Simulation summary

Formula & Space group & Method & Result \\
\hline
magnesium titanium oxide Mg$_{6}$TiO$_{8}$ & Fm$\bar{3}$m, no. 225 & r²SCAN & conventional cell volume (Z = 4) 598.5 Å³; volume per atom 9.975 Å³ \\
Hf2MoTl & P4/mmm & r²SCAN & conventional cell volume (4 atoms) 80.52 Å³; volume per atom 20.13 Å³ \\
pyrophanite (MnTiO$_{3}$) & - & r2SCAN+U & conventional cell volume (hexagonal axes) 327.3 Å³; number of formula units Z 6; volume per atom 10.91 Å³ \\
B1 CsCl & - & PET-OMAD-S (machine-learned potential) & conventional cell volume 326.9 Å³; number of atoms in the cell 8 \\